Computed values

Crystal; System; measured; Method; Calculated density [g/cc]; Average distance from each atom to its closest neighbor [Å]; Distance from niobium to the closest atom in its first coordination shell [Å]; d_max from Nb to its first coordination shell [Å]; avg. transverse strain εT [%]
A15 Nb3Sn; uniaxial strain ε = -1.6% along [001]; unstrained Nb3Sn (Cr3Si type, Pm-3n): density = 8.95 g/cm³; r2SCAN meta-GGA; 8.876; 2.689; 2.599; 3.271; 0.631